- monoclinic WScB4 in P2/m, #10, temperature: 600, bands: hse06: Boltzmann transport at a constant relaxation time (r2SCAN's bands fitted to HSE06's, with spin-orbit coupling) Seebeck coefficient S at 600 K and zero doping -40 μV K⁻¹